{"formula": "Ba6RhBi2", "sg": "P21/c, No. 14", "xc": "r²SCAN+rVV10", "atomic volume [A^3/atom]": 44.6}
{"formula": "Cu2CoCrO4", "sg": "P-3m1, No. 164", "case": "all spins aligned parallel", "xc": "PBEsol", "atomic volume [A^3/atom]": 10.2}
{"formula": "Na2UHfSe4", "sg": "P2/m, No. 10", "xc": "r²SCAN", "E_f [eV atom⁻¹]": -1.50}
{"formula": "BaGa2SiS6", "sg": "P1, No. 1", "case": "temperature: 90", "xc": "HSE06", "largest principal value of the lattice thermal conductivity tensor at 90 K (HSE06, phonon BTE) [W/m·K]": 2.76, "average isotopically pure lattice thermal conductivity at 90 K (BTE, HSE06) [W/m·K]": 2.50, "4-phonon scattering normalised by total scattering for heat-transporting modes at 90 K (phonon Boltzmann equation, HSE06 hybrid DFT) [%]": 6.0, "Λ50 at 90 K (phonon BTE, HSE06) [nm]": 70.7, "κ_lat (a axis, 90 K, HSE06 BTE) [W/m·K]": 2.37, "b-axis lattice thermal conductivity at 90 K (HSE06, phonon BTE) [W/m·K]": 2.64}
{"formula": "Sc8CTe3Se3", "sg": "R-3m", "xc": "r²SCAN", "free-carrier plasma energy without interband screening [eV]": 2.27, "minimum unscreened plasma energy over polarizations [eV]": 1.71, "first (lowest) plasmon energy [eV]": 16.66, "quasi-static Q_LSPR (−ε1/ε2) at 633 nm": 0.05, "solar absorptance αs (opaque) [%]": 57, "luminous transmittance of a 10 nm thick film [%]": 58}
{"formula": "NaBeAs", "sg": "P63/mmc, No. 194", "xc": "RPA@r²SCAN", "E_f [eV atom⁻¹]": -0.55}
{"formula": "TlAgFeCl5", "sg": "C2/c, No. 15", "xc": "r²SCAN+U+rVV10 shifted to the HSE06 gap", "calculated absorption onset relative to the band gap [eV]": 0.01, "α_direct at λ = 589 nm [per μm]": 7.2, "ideal solar cell efficiency for a 0.5 μm thick absorber with direct absorption only [%]": 22.5}
{"formula": "Ba5Mn3O12Cl", "sg": "P63/m, No. 176", "xc": "r²SCAN+U", "bulk modulus B [GPa]": 62}
{"formula": "PbCdMnF6", "sg": "P-31c, No. 163", "xc": "r²SCAN+U shifted to the HSE06 gap", "optical absorption edge at 1 μm⁻¹ (direct transitions only) [eV]": 4.63, "calculated absorption onset relative to the band gap [eV]": 0.70, "optical absorption edge at 10 μm⁻¹ (direct transitions only) [eV]": 6.04, "α_direct at λ = 589 nm [per μm]": 0.00, "ideal solar cell efficiency for a 0.5 μm thick absorber with direct absorption only [%]": 0.0}
{"formula": "ordered Ba0.5Ca0.5Rh2", "sg": "F-43m, No. 216", "xc": "r²SCAN", "logarithmic derivative of the magnetic moment with respect to volume": 1.81, "bulk modulus (K) [GPa]": 117}
{"formula": "CuNiSn", "sg": "P42/mmc, No. 131", "xc": "PET-OMat-S (machine-learned potential)", "atomic volume [A^3/atom]": 16.6}
{"formula": "Ba2HfOS3", "sg": "Immm, No. 71", "xc": "r²SCAN", "energy above the convex hull [meV per atom]": 53, "cohesive energy per atom [eV atom⁻¹]": 5.75, "D_calc [g/cm³]": 5.53, "energy of formation including the spin-orbit interaction [eV atom⁻¹]": -2.587}
{"formula": "KCuCdS2", "sg": "P2/c", "xc": "r²SCAN+rVV10", "electric field gradient Vzz at K [×10²¹ V/m²]": 1.04, "quadrupole asymmetry parameter for potassium": 0.17, "K quadrupolar coupling magnitude [MHz]": 1.52, "highest K NQR frequency [MHz]": 0.764, "electric field gradient Vzz at Cu [×10²¹ V/m²]": -11.3, "quadrupole asymmetry parameter for copper": 0.12}
{"formula": "cubic copper tantalum selenide (100) on a tetragonal lead chlorofluoride (001) substrate", "xc": "r²SCAN+rVV10 with HSE06 band edges", "valence band offset of Cu3TaSe4 with respect to PbClF [eV]": 2.58, "conduction band offset of Cu3TaSe4 with respect to PbClF [eV]": 0.688}
{"formula": "BaZnSi3", "sg": "I4mm, No. 107", "case": "same cell size and shape as BaZnAl3", "xc": "PBEsol", "remark": "doubtful", "intraband plasma energy for polarisation parallel to the c axis [eV]": 2.313, "c-axis resistivity scaling figure of merit (ρ0λ) [10⁻¹⁶ Ω m²]": 52.70}
{"formula": "Ti7Ta8SnC16", "sg": "P-1, No. 2", "case": "(132) facet", "xc": "r²SCAN", "work function φ [eV]": 3.84}
{"formula": "Cs3Au6Tl5", "sg": "Immm, No. 71", "xc": "r²SCAN", "width of the hyperbolic energy window [eV]": 0.00, "CIELAB chroma": 1.1, "lightness index L*": 77, "a* (CIE 1976 L*a*b*)": -1, "yellowness (b*)": -1, "minimum plasma energy over polarizations [eV]": 1.96}
{"formula": "TiIrSn", "sg": "Pnma, No. 62", "xc": "r²SCAN", "imaginary part of the interband dielectric function at 0.5 eV": 22, "imaginary part of the interband dielectric function at 0.75 eV": 26, "imaginary part of the interband dielectric function at 1 eV": 28, "imaginary part of the interband dielectric function at 1.25 eV": 26, "imaginary part of the interband dielectric function at 1.5 eV": 25, "imaginary part of the interband dielectric function at 2 eV": 26}
{"formula": "Sc6AsP2Te3", "sg": "C2/m", "xc": "r²SCAN", "E_f [eV atom⁻¹]": -1.55}
{"formula": "Li3Ce2NpSe6", "sg": "C2/m", "xc": "r²SCAN", "CBM effective mass [m_e]": 1.20}
{"formula": "Zr6N5", "sg": "P4/mmm, No. 123", "xc": "isotropic Eliashberg theory in PBEsol", "superconducting Tc within the isotropic approximation to Eliashberg theory [K]": 11.1}
{"formula": "V5RhSi2", "sg": "P-4m2, No. 115", "xc": "r²SCAN", "D_calc [g/cm³]": 6.740, "mean nearest-neighbour distance [Å]": 2.390, "unit-cell edge length a [Å]": 4.642, "lattice constant c [Å]": 4.730, "average Si-site bond length (12 nearest neighbors) [Å]": 2.612}
{"formula": "2H-tungsten(IV) sulfide", "sg": "P63/mmc, No. 194", "case": "substitutional Ti impurity at the W site (TiW)", "xc": "r²SCAN+rVV10 with HSE06 band edges", "(0/-) level relative to the valence band maximum [eV]": 0.34, "(0/-) level's depth below the conduction band minimum [eV]": 1.23, "(-/2-) level relative to the valence band maximum [eV]": 0.85, "(-/2-) level's depth below the conduction band minimum [eV]": 0.73}
{"formula": "CsBiCl14", "sg": "P1, No. 1", "xc": "r²SCAN+rVV10", "electric field gradient Vzz at Cs [×10²¹ V/m²]": 3.31, "quadrupole asymmetry parameter for cesium": 0.37, "Cs quadrupolar coupling magnitude [MHz]": 0.275, "highest Cs NQR frequency [MHz]": 0.058, "electric field gradient Vzz at Bi [×10²¹ V/m²]": -26.4, "quadrupole asymmetry parameter for bismuth": 0.77}